Simulation summary

LaNb2O8Y (C2, #5) was studied in MACE-MPA-0 (machine-learned potential), where its volume of the unit cell (Z = 2) equals 326.0 Å³ and its volume per atom equals 13.58 Å³.

Within DFT-r2SCAN, O4Pr2SiTe (Pbcm, #57) is found to have a cell volume (Z = 4) of 525.1 Å³.

Within r2SCAN+rVV10, AgAs7In8S32 (P1, #1) is found to have a cell volume of 1209 Å³ and a number of formula units Z of 1.

Ga4Bi3N (Pm-3m) was studied in PET-OMat-S (machine-learned potential), where its conventional cell volume equals 196.0 Å³ and its number of formula units Z equals 1.

Within PET-MAD-S 1.6 (machine-learned potential), CuGa3P2Te2 (P-4m2) is found to have a unit cell volume (Z = 1) of 188.7 Å³.

As2BiGaSe2Te4 (Pm, #6) was studied in r2SCAN+rVV10, where its unit cell volume (20 atoms) equals 564.6 Å³.

Within DFT (LDA), C4Ge4Si5Sn3 (P3m1, #156) is found to have a cell volume V (16 atoms) of 274.9 Å³ and a volume per atom of 17.18 Å³.

Al2AuMgPt2Zr3 (Amm2, #38) was studied in DFT-r2SCAN, where its volume of the unit cell (Z = 2) equals 331.4 Å³ and its volume per atom equals 18.41 Å³.

BiO3V (R3c, #161) was studied in DFT-PBEsol, where its cell volume V (hexagonal axes, Z = 6) equals 356.3 Å³.

Cl6Eu2Rb (P-31m, #162) was studied in r2SCAN+rVV10, where its conventional cell volume (Z = 1) equals 304.8 Å³.

Ge2Mg (R-3m, #166) was studied in DFT-r2SCAN, where its unit cell volume (hexagonal axes) equals 185.8 Å³ and its number of formula units Z equals 3.

Rb2TlInH4 (C2/m) was studied in DFT-r2SCAN, where its unit cell volume (Z = 4) equals 768.3 Å³.